tetragonal SrPd3B in No. 107 / r2SCAN meta-GGA / real permittivity ε′ at 633 nm: 5.0 / imaginary part of the dielectric function at 633 nm: 20
CaRu4Sn6 in I-42m / r2SCAN meta-GGA / real permittivity ε′ at 633 nm: 13 / imaginary part of the dielectric function at 633 nm: 12
tetragonal Fe2CrAl in No. 123 / r2SCAN meta-GGA / real permittivity ε′ at 633 nm: 6.0 / imaginary part of the dielectric function at 633 nm: 27
MnCoGa2 in P4/mmm / r2SCAN meta-GGA / real permittivity ε′ at 633 nm: 4.0 / imaginary part of the dielectric function at 633 nm: 16
hexagonal Zr5Pt3 in No. 193 / r2SCAN meta-GGA / real permittivity ε′ at 633 nm: 4.8 / imaginary part of the dielectric function at 633 nm: 22
tetragonal Mg5Cu4Ag in No. 123 / r2SCAN meta-GGA / real permittivity ε′ at 633 nm: -20 / imaginary part of the dielectric function at 633 nm: 25
orthorhombic TbPdGa in No. 62 / r2SCAN meta-GGA / real permittivity ε′ at 633 nm: -5.7 / imaginary part of the dielectric function at 633 nm: 13
tetragonal Ba2Pd4CuSb3 in No. 115 / r2SCAN meta-GGA / real permittivity ε′ at 633 nm: -1.1 / imaginary part of the dielectric function at 633 nm: 11
rhombohedral La5Y3P8 in No. 166 / r²SCAN+rVV10 / real permittivity ε′ at 633 nm: 8.1 / imaginary part of the dielectric function at 633 nm: 8.9
trigonal Sc2Mg3Pd4 in No. 164 / r2SCAN meta-GGA / real permittivity ε′ at 633 nm: -4.5 / imaginary part of the dielectric function at 633 nm: 8.0
monoclinic La6Te3SeS2 in No. 12 / r²SCAN+rVV10 / real permittivity ε′ at 633 nm: -0.74 / imaginary part of the dielectric function at 633 nm: 2.9
YPt6B2 in P6/mmm / r2SCAN meta-GGA / real permittivity ε′ at 633 nm: 1.5 / imaginary part of the dielectric function at 633 nm: 17
Sr2LaIr9 in R-3m / r2SCAN meta-GGA / real permittivity ε′ at 633 nm: -12 / imaginary part of the dielectric function at 633 nm: 32
orthorhombic CaZn5Al7 in No. 44 / r2SCAN meta-GGA / real permittivity ε′ at 633 nm: -34 / imaginary part of the dielectric function at 633 nm: 28
HfNb3B4 in Pmm2 / r2SCAN meta-GGA / real permittivity ε′ at 633 nm: 2.7 / imaginary part of the dielectric function at 633 nm: 19
hexagonal CaLaPt4In2 in No. 187 / r2SCAN meta-GGA / real permittivity ε′ at 633 nm: -4.5 / imaginary part of the dielectric function at 633 nm: 11
BaAu4In in C2/m / r2SCAN meta-GGA / real permittivity ε′ at 633 nm: -11 / imaginary part of the dielectric function at 633 nm: 15
tetragonal CaGa2Al2 in No. 129 / r2SCAN meta-GGA / real permittivity ε′ at 633 nm: 12 / imaginary part of the dielectric function at 633 nm: 31
Ti5VC6 in C2/m / r2SCAN meta-GGA / real permittivity ε′ at 633 nm: 11 / imaginary part of the dielectric function at 633 nm: 20
hexagonal Zr6NiTe2 in No. 189 / r2SCAN meta-GGA / real permittivity ε′ at 633 nm: 2.9 / imaginary part of the dielectric function at 633 nm: 21
Ba2Ni2In3 in C2/m / r2SCAN meta-GGA / real permittivity ε′ at 633 nm: -0.19 / imaginary part of the dielectric function at 633 nm: 17
monoclinic WIr2Pt4 in No. 12 / r2SCAN meta-GGA / real permittivity ε′ at 633 nm: -7.6 / imaginary part of the dielectric function at 633 nm: 38
orthorhombic Ni2Pd2Pt in No. 71 / r2SCAN meta-GGA / real permittivity ε′ at 633 nm: -15 / imaginary part of the dielectric function at 633 nm: 20
orthorhombic AuSn3As2 in No. 71 / r2SCAN meta-GGA / real permittivity ε′ at 633 nm: -29 / imaginary part of the dielectric function at 633 nm: 30
AuGaTe2 in Ibam / r²SCAN+rVV10 / real permittivity ε′ at 633 nm: 15 / imaginary part of the dielectric function at 633 nm: 5.3
trigonal Pd3CuAg2 in No. 164 / r2SCAN meta-GGA / real permittivity ε′ at 633 nm: -7.6 / imaginary part of the dielectric function at 633 nm: 17
tetragonal Nb2ZnIn in No. 123 / r2SCAN meta-GGA / real permittivity ε′ at 633 nm: 2.5 / imaginary part of the dielectric function at 633 nm: 19
rhombohedral Ta2NiAl3 in No. 166 / r2SCAN meta-GGA / real permittivity ε′ at 633 nm: 5.1 / imaginary part of the dielectric function at 633 nm: 20
LaPd2Si2 in I4/mmm / r2SCAN meta-GGA / real permittivity ε′ at 633 nm: -2.9 / imaginary part of the dielectric function at 633 nm: 8.3
tetragonal Hf2NiPtCu2Al2 in No. 115 / r2SCAN meta-GGA / real permittivity ε′ at 633 nm: -1.0 / imaginary part of the dielectric function at 633 nm: 14
tetragonal Y2Ni4GeSb3 in No. 115 / r2SCAN meta-GGA / real permittivity ε′ at 633 nm: 2.2 / imaginary part of the dielectric function at 633 nm: 17
PdGa2 in Fm-3m / r2SCAN meta-GGA / real permittivity ε′ at 633 nm: -14 / imaginary part of the dielectric function at 633 nm: 7.5